DFT (r2SCAN) gives SrGe7P12 [R-3] a vibrational free energy (50 K) of 44 meV/atom, a vibrational free energy (100 K) of 41 meV/atom, a vibrational free energy (200 K) of 26 meV/atom, a vibrational free energy (298 K) of 2 meV/atom, a vibrational free energy (600 K) of -112 meV/atom and a vibrational free energy (1000 K) of -322 meV/atom.